Calculated properties

With HSE06+D3(BJ), we obtain for O5V2 (P-1) (-1% uniaxial strain parallel to [100]) a lowest optical phonon at the zone centre (negative if imaginary) of 78.84 cm⁻¹.
Calculations on AlMo4N5 (P63/mmc) with DFT-r2SCAN yield a volume of 9.7 Å³ per atom.
With DFT-r2SCAN, we obtain for NiRuY6 (Pmc21) a mean Bader charge (Y) of 0.96 e, a mean Bader charge (Ni) of -2.65 e and a mean Bader charge (Ru) of -3.09 e.
Calculations on AlPt2Sc3 (Immm) (biaxially strained by -3% in the (001) plane) with DFT-r2SCAN yield a lattice constant a of 3.493 Å, a lattice constant b of 4.224 Å, a lattice constant c of 14.89 Å, a density of 8.344 g/cm³, a mean distance to the nearest neighbour of 2.722 Å and a shortest distance from Al to its first shell of neighbours of 2.741 Å.
Calculations on CoPSe (P21/c) with r²SCAN + SOC (remark: The undoped crystal's own electrons and holes change the coefficient by 10 μV/K or more up to 10¹⁹ per cm³ at 600 K and up to 10²⁰ at 900 K, and the second set's often at heavier doping and lower temperature too. Those values hang on the gap, and on giving electrons and holes the same relaxation time. r2SCAN usually makes a gap too narrow. HSE06 gives these bands a gap of 0.92 eV) yield a undoped Seebeck coefficient (300 K) of 269 μV/K, a undoped Seebeck coefficient (600 K) of 140 μV/K and a undoped Seebeck coefficient (900 K) of 94 μV/K.
Calculations on Al2GeTe (I-42d) with DFT-HSE06 yield a calculated least direct gap of 1.64 eV, a density of 3.94 g/cm³ and an energy above competing phases of -1 meV/atom.
With DFT-r2SCAN, we obtain for ordered Zr0.5Ti2.5Co2 (P4/mmm) a plasma frequency of 3.49 eV, a rms Fermi velocity of 3.13 ×10⁵ m/s, a resistivity times mean free path of 13.8 ×10⁻¹⁶ Ω m², a lowest plasma frequency of 2.83 eV, a highest plasma frequency of 3.77 eV and a resistivity times mean free path along best axis of 12.0 ×10⁻¹⁶ Ω m².
Calculations on Ga6O12Sr4Te (I-43m) (lattice fixed to that of Sr4Al6O12Te) with DFT-r2SCAN yield a lowest optical phonon at the zone centre (negative if imaginary) of -55.15 cm⁻¹.
Calculations on A15 SiV3 (-2% uniaxial strain parallel to [110]) with DFT-HSE06 yield a lowest optical phonon at the zone centre (negative if imaginary) of -88.96 cm⁻¹.
Calculations on Ge2SeI2 (R-3m) with DFT-HSE06 yield a calculated band gap of 1.45 eV.
Calculations on CaCN2 (R-3m) with DFT-r2SCAN yield a rms displacement at 298 K (Ca, c) of 0.101 Å, a rms displacement at 298 K (Ca, perpendicular to c) of 0.096 Å, a rms displacement at 298 K (C, c) of 0.088 Å, a rms displacement at 298 K (C, perpendicular to c) of 0.098 Å, a rms displacement at 298 K (N, c) of 0.089 Å and a rms displacement at 298 K (N, perpendicular to c) of 0.119 Å.
Calculations on Ca5N8Pu3 (R-3m) with DFT-HSE06 yield a calculated band gap of 0.54 eV.
With DFT-r2SCAN, we obtain for Zr4AgZn (P4/mmm) (remark: metallic, and in good metals electrons carry most of the heat) an electronic thermal conductivity by Wiedemann Franz at 300 K of 12 W/(m K), a bulk over shear modulus of 2.44, a longitudinal sound speed of 4.76 km/s, a transverse sound speed of 2.45 km/s, a mean sound speed of 2.75 km/s, a Debye temperature of 297 K and a minimum lattice thermal conductivity of 0.71 W/(m K).
Calculations on Br4FeKRb (P-1) with r²SCAN+U+rVV10 yield a magnetic moment of 0.00 μB per atom.
Calculations on In5Sn2Bi (Pbam) with DFT-HSE06 yield a calculated band gap with spin-orbit coupling of 0.00 eV.
Calculations on ordered Cs0.5Rb0.5LiS (P4mm) with DFT-PBEsol yield an electron effective mass of 0.32 electron masses.
With DFT-r2SCAN, we obtain for O6PaRb6 (R-3) a states at the Fermi level per eV per atom of its element (Pa 6d) of 0.006, a states at the Fermi level per eV per atom of its element (Pa 5f) of 0.50 and a states at the Fermi level per eV per atom of its element (O 2p) of 1.37.
Calculations on In on Cd's site in AgCd2GaS4 (Pmn21) with r²SCAN with HSE06 band edges (remark: further charges may be stable) yield a transition level above valence band (+1/0) of 2.19 eV and a transition level below conduction band (+1/0) of 0.03 eV.
Calculations on the (10-1) surface of Ga2TeS2 (Cc) with DFT-r2SCAN yield a surface energy of 0.31 J/m².
Calculations on Ba3Rh2O9 (R-3c) with DFT-r2SCAN yield a mean Bader basin volume (Ba) of 22.2 Å³, a mean Bader basin volume (Rh) of 9.7 Å³ and a mean Bader basin volume (O) of 12.7 Å³.
Calculations on CuF5Rh (C2/c) with r²SCAN+rVV10 yield a gap slope with pressure of -51.6 meV/GPa, a calculated gap slope with log volume of 1.22 eV, a calculated least direct gap slope with log volume of 1.20 eV, a log moment slope with log volume of 0.08 and a hydrostatic bulk modulus of 23.7 GPa.
Calculations on Np-237 Mossbauer data on LaLi2NpO6 (R-3) with DFT-r2SCAN yield an isomer shift against NpAl2 (Np) of -84 mm/s, a quadrupole coupling (Np) of 20.00 mm/s, a field gradient Vzz (Np) of 10.2 ×10²¹ V/m² and a field gradient's asymmetry (Np) of 0.00.
With DFT-r2SCAN, we obtain for AlLa3S7Zn (P63) a largest shear thickness coupling k2 of 15.1 %, a largest clamped film e31f of 1.15 C/m² and a largest harvesting figure of 7.7 GPa.
With r²SCAN with HSE06 band edges, we obtain for a magnesium monovacancy in Ba2C6MgN6O6 (R-3) (remark: further charges may be stable) a zero phonon line (electron capture at charge -1) of 4.14 eV, a relaxation energy (electron capture at charge -1) of 1.18 eV, a mean phonon energy (electron capture at charge -1) of 115 meV, a classical barrier to nonradiative capture (electron capture at charge -1) of 1.85 eV, an emission peak if radiative (electron capture at charge -1) of 2.96 eV and an emission width at 300 K (electron capture at charge -1) of 0.88 eV.
With DFT-r2SCAN, we obtain for the (010) surface plane of HInO2 (Pmn21) a surface ionization energy of 5.53 eV.
With DFT-r2SCAN, we obtain for Hg2O4Si (Fddd) an electronic permittivity of 4.09.
With DFT-HSE06, we obtain for Cd4Sb2S (I4/mmm) a volume of 27.9 Å³ per atom.
Calculations on CF4 (C2/c) with rVV10 (remark: doubtful) yield a hole mass (harmonic mean over directions) of 7.862 m_e.
Calculations on Au2Bi3 (P63/mmc) with DFT (LDA) yield a density of states within about 0.2 eV of the Fermi level of 0.449 states/eV per atom.
Calculations on holes in RbBe2P3O10 (C2/c) with HSE06 + SOC (remark: The holes are so heavy that they may hop rather than move in bands, which the calculation assumes) yield a Seebeck coefficient at 900 K (doping 1e+18 per cm³) of 807 μV/K, a Seebeck coefficient at 900 K (doping 1e+19 per cm³) of 608 μV/K, a Seebeck coefficient at 900 K (doping 1e+20 per cm³) of 410 μV/K and a Seebeck coefficient at 900 K (doping 1e+21 per cm³) of 205 μV/K.
With r²SCAN+rVV10, we obtain for CrTeS (P3m1) a field gradient Vzz (Cr) of -0.78 ×10²¹ V/m², a field gradient's asymmetry (Cr) of 0.00, a quadrupole coupling size (Cr) of 2.83 MHz, a highest NQR line (Cr) of 1.42 MHz, a field gradient Vzz (Te) of -27.9 ×10²¹ V/m² and a field gradient's asymmetry (Te) of 0.00.
With DFT-r2SCAN, we obtain for Ni2ScSn (P63/mmc) a resistivity times mean free path along worst axis of 21.9 ×10⁻¹⁶ Ω m².